Computed values

compound; space group; method; remark; result
BiSbTi4O11; Cm; MACE-MPA-0 (machine-learned potential); -; unit cell volume (34 atoms) 432.1 Å³
Pb5S2SeTe2; I4mm; r²SCAN; -; "unit cell volume (20 atoms) 626.8 Å³; volume per atom 31.34 Å³"
YPd2Al; P63/mmc; GGA-PBEsol; -; unit cell volume (8 atoms) 146.1 Å³
ScB3N4; Pm; r²SCAN; -; "unit cell volume (8 atoms) 65.24 Å³; volume per atom 8.154 Å³"
TeMoO6; P4/mmm; GGA-PBE; doubtful; "unit cell volume 111.8 Å³; number of atoms in the cell 8"
HfTi2PdNi3Sb4; Pm; MS-B86bl; -; "unit cell volume 201.6 Å³; number of formula units Z 1"
C18H9Cl2N3O3; P-1; r2SCAN+rVV10; -; "unit cell volume 778.4 Å³; number of atoms in the cell 70; volume per atom 11.12 Å³"
CaMnN2; Fdd2; r²SCAN; -; "unit cell volume (32 atoms) 400.6 Å³; volume per atom 12.52 Å³"
cubic SrZrO3; Pm-3m; PET-OMat-S+D3(BJ) (machine-learned potential); -; "unit cell volume (Z = 1) 71.47 Å³; volume per atom 14.29 Å³"
Cu3ZnAl2; Imma; PET-OMAD-S (machine-learned potential); -; "unit cell volume 303.7 Å³; number of atoms in the cell 24"
rocksalt ZnO; -; GGA-PBE; -; unit cell volume (8 atoms) 81.65 Å³
ThMgSi; I4/mmm; r²SCAN; -; "unit cell volume 281.4 Å³; number of formula units Z 4"
cubic LiI; -; SCAN; -; unit cell volume (Z = 4) 218.3 Å³
ZnIn2O4; Cmcm; HISS; -; unit cell volume (Z = 4) 320.8 Å³
NaCe2Ag3S6; C2/m; r²SCAN; -; "unit cell volume 523.2 Å³; number of formula units Z 2"
olivine-type Mg2SiSe4; -; r²SCAN; -; "unit cell volume (28 atoms) 656.6 Å³; volume per atom 23.45 Å³"
Ba2NbSnO6; Fm-3m; SCAN+rVV10; -; "unit cell volume (Z = 4) 591.7 Å³; volume per atom 14.79 Å³"
Hf4ZnSnC2; P-6m2; SevenNet-l3i5 (machine-learned potential); -; "unit cell volume (8 atoms) 136.0 Å³; volume per atom 17.00 Å³"
Mn19Pb4As10; P-3m1; r²SCAN; -; "unit cell volume 635.6 Å³; number of formula units Z 1"
Ge3O4; Pbam; r²SCAN; -; "unit cell volume 181.1 Å³; number of formula units Z 2"
Pr2MgAu5Zn2; R-3m; r²SCAN; -; unit cell volume (hexagonal axes, 30 atoms) 623.4 Å³
ZrW2Cr3N6; P312; GGA-PBEsol; -; "unit cell volume 112.3 Å³; number of atoms in the cell 12"
Rb6SBr4; R-3c; r2SCAN+rVV10; -; "unit cell volume (hexagonal axes, 66 atoms) 2589 Å³; volume per atom 39.22 Å³"
orthorhombic SiSe2; Ibam; r2SCAN+rVV10; -; "unit cell volume 335.1 Å³; number of atoms in the cell 12"
PtAl4; R-3m; EAM (force field); doubtful: it relaxed to a cell whose proportions differ from the given one's by over 8%; "unit cell volume (hexagonal axes) 237.4 Å³; number of atoms in the cell 15"
monoclinic LaVO4; -; HSE; -; unit cell volume (24 atoms) 333.8 Å³
BaSr2S3; C2/m; r²SCAN; -; unit cell volume (Z = 4) 706.2 Å³
V17Si40; C222; r²SCAN; -; unit cell volume (114 atoms) 1455 Å³
cotunnite (PbCl2); Pnma; PET-OMAD-S (machine-learned potential); -; "unit cell volume 307.7 Å³; number of formula units Z 4"
Nb8Ru; I4/mmm; GGA-PBEsol; -; "unit cell volume 304.2 Å³; number of atoms in the cell 18; volume per atom 16.90 Å³"
MnFeCoNi; Pmm2; GGA-PBEsol; -; unit cell volume (Z = 1) 41.37 Å³
tetragonal NaTaO3; P4/mbm; r²SCAN; -; "unit cell volume (10 atoms) 118.6 Å³; volume per atom 11.86 Å³"